Q: What does PBEsol give for Ruddlesden–Popper Sr$_3$V$_2$O$_7$ (space group I4/mmm, tetragonal)?
A: The net magnetic moment μ is 0.01 Bohr magnetons per atom.

Q: What does optPBE-vdW give for Cr2MoFe6Si3 (space group Immm)?
A: The net magnetic moment μ is 0.48 Bohr magnetons per atom.

Task: estimate the r2SCAN+U result for Sr$_6$Ti$_3$MoO$_{14}$ (space group Pmm2, orthorhombic).
Answer: net magnetic moment μ 0.00 Bohr magnetons per atom

Q: What does LDA give for Zr$_9$W$_4$B (space group P6$_3$/mmc, hexagonal)?
A: The net magnetic moment μ is 0.00 Bohr magnetons per atom.

Q: What does r2SCAN give for Ba7Sr8NbO16 (space group R-3m)?
A: The net magnetic moment μ is 0.00 Bohr magnetons per atom.

Task: estimate the r2SCAN+U result for La$_8$CoMn$_7$O$_{24}$ (space group Pm$\bar{3}$m, cubic).
Answer: net magnetic moment μ 0.70 Bohr magnetons per atom

Q: What does r2SCAN give for ZrAu$_2$Al$_2$ (space group Pbcm, orthorhombic)?
A: The net magnetic moment μ is 0.00 Bohr magnetons per atom.

Q: What does r2SCAN give for Fe$_2$NiP (space group I$\bar{4}$, tetragonal)?
A: The net magnetic moment μ is 1.23 Bohr magnetons per atom.

Q: What does SOGGA give for MnFe$_6$Ge$_6$ (space group P6/mmm, hexagonal)?
A: The net magnetic moment μ is 1.11 Bohr magnetons per atom.

Task: estimate the PBEsol result for CrAs$_2$ (space group Pnn2, orthorhombic) (at 7.5 GPa).
Answer: net magnetic moment μ 0.00 Bohr magnetons per atom

Q: What does r2SCAN give for Zr$_6$AlGe (space group Fm$\bar{3}$m, cubic)?
A: The net magnetic moment μ is 0.00 Bohr magnetons per atom.

Q: What does r2SCAN give for Y$_{15}$IrSi$_{16}$ (space group Cmm2, orthorhombic)?
A: The net magnetic moment μ is 0.00 Bohr magnetons per atom.

Task: estimate the r2SCAN result for BaMgSe$_2$ (space group Pnma, orthorhombic).
Answer: net magnetic moment μ 0.00 Bohr magnetons per atom

Q: What does HSE06 give for the (10$\bar{1}$1) surface plane of HoOF (space group R$\bar{3}$m, rhombohedral) (9.7 Å thick layer)?
A: The net magnetic moment μ is 1.33 Bohr magnetons per atom.

Q: What does LC-ωPBE give for C$_{14}$H$_{12}$CoN$_2$O$_{10}$ (space group P$\bar{1}$, triclinic)?
A: The net magnetic moment μ is 0.08 Bohr magnetons per atom.

Q: What does r2SCAN give for Ce$_2$PtGa (space group Amm2, orthorhombic)?
A: The net magnetic moment μ is 0.00 Bohr magnetons per atom.

Q: What does r2SCAN give for the (100) surface of EuHfS3 (space group Pnma) (14.1 Å film)?
A: The net magnetic moment μ is 1.40 Bohr magnetons per atom.

Q: What does r2SCAN give for GaZr$_3$N$_2$ (space group P6$_3$/mmc, hexagonal)?
A: The net magnetic moment μ is 0.00 Bohr magnetons per atom.

Q: What does r2SCAN give for Ti$_2$Co$_2$In (space group Immm, orthorhombic)?
A: The net magnetic moment μ is 0.00 Bohr magnetons per atom.

Task: estimate the r2SCAN result for Nb$_4$N$_5$ (space group P$\bar{4}$m2, tetragonal).
Answer: net magnetic moment μ 0.00 Bohr magnetons per atom

Q: What does r2SCAN give for Hf4GaSb3 (space group R3)?
A: The net magnetic moment μ is 0.00 Bohr magnetons per atom.

Task: estimate the r2SCAN+U+rVV10 result for Ni$_5$O$_5$·H$_2$O (space group P$\bar{1}$, triclinic).
Answer: net magnetic moment μ 0.00 Bohr magnetons per atom

Q: What does r2SCAN give for Co$_2$ZnGa$_2$ (space group P4/mbm, tetragonal)?
A: The net magnetic moment μ is 0.35 Bohr magnetons per atom.

Task: estimate the r2SCAN result for Sc$_2$Fe$_2$In (space group C2/m, monoclinic).
Answer: net magnetic moment μ 0.00 Bohr magnetons per atom

Task: estimate the r2SCAN+U result for Sr$_3$MnO$_5$ (space group I4/mcm, tetragonal).
Answer: net magnetic moment μ 0.00 Bohr magnetons per atom

Task: estimate the r2SCAN result for CrRuP (space group Pnma, orthorhombic).
Answer: net magnetic moment μ 0.00 Bohr magnetons per atom

Task: estimate the HSE06 result for MgSbF$_5$ (space group Pnma, orthorhombic).
Answer: net magnetic moment μ 0.00 Bohr magnetons per atom

Task: estimate the r2SCAN result for MnRuSi$_2$ (space group P4/mmm, tetragonal).
Answer: net magnetic moment μ 0.14 Bohr magnetons per atom

Task: estimate the r2SCAN result for AlHf$_6$TiN$_{10}$ (space group Cm, monoclinic).
Answer: net magnetic moment μ 0.00 Bohr magnetons per atom

Q: What does r2SCAN give for HfFeP (space group P-62m)?
A: The net magnetic moment μ is 0.00 Bohr magnetons per atom.

Task: estimate the HSEsol result for MnCo$_2$Tl$_3$ (space group P4/mmm, tetragonal).
Answer: net magnetic moment μ 1.44 Bohr magnetons per atom

Q: What does r2SCAN+U give for Li$_3$MnRhO$_6$ (space group C2, monoclinic)?
A: The net magnetic moment μ is 0.09 Bohr magnetons per atom.